* ScAuSi (F-43m): GGA-PBEsol lowest optical phonon at the zone centre (negative if imaginary) 220.1 cm⁻¹, mean linear thermal expansion coefficient at 300 K 9.104 10⁻⁶/K, mean Grüneisen parameter at 300 K 1.632, heat capacity at constant pressure at 300 K 69.36 J/(mol K), entropy at 298.15 K 91.17 J/(mol K)
* Fr2CdSnPo4 (C2): r2SCAN+rVV10, harmonic, at constant volume harmonic heat capacity at 298 K by r2SCAN 196.8 J/(mol K)